## tetragonal cadmium beryllium telluride CdBeTe2 [I-42d]
HSE06+D3 results
magnetic moment: 0.00 μB/formula unit

## Ta3VZr4C4N4 [P3m1]
DFT (PBE) results
remark: doubtful
magnetic moment: 0.01 μB/formula unit

## tetragonal cadmium indium tin antimonide CdIn2SnSb4 [I-42m]
r²SCAN+rVV10 results
magnetic moment: 0.00 μB/formula unit

## orthorhombic intermetallic VFeCu4 [Cmmm]
DFT (PBEsol) results
remark: doubtful
magnetic moment: 0.00 μB/formula unit

## orthorhombic tantalum boride Ta5B6 [Cmmm]
r2SCAN meta-GGA results
magnetic moment: 0.00 μB/formula unit

## tetragonal Ru2V2Ti2ScZr [P-4m2]
HSEsol results
magnetic moment: 0.00 μB/formula unit

## cubic lanthanum copper palladium oxide LaCu3Pd4O12 [Im-3]
r2SCAN meta-GGA results
magnetic moment: 3.33 μB/formula unit

## monoclinic lanthanum zinc hafnium oxide La2ZnHfO6 [P2_1/c]
HSE06 hybrid DFT results
magnetic moment: 0.00 μB/formula unit

## monoclinic barium hexathiohypodiphosphate [P2_1/c]
r2SCAN meta-GGA results
magnetic moment: 0.00 μB/formula unit

## triclinic rubidium neptunium chloride RbNp2Cl8 [P-1]
r²SCAN+U results
magnetic moment: 7.00 μB/formula unit

## Sr2Ag5Zn5 [Pmmm]
r2SCAN meta-GGA results
magnetic moment: 0.00 μB/formula unit

## monoclinic silver manganese iodide AgMnI4 [C2]
r2SCAN meta-GGA results
remark: not the ground state
magnetic moment: 0.00 μB/formula unit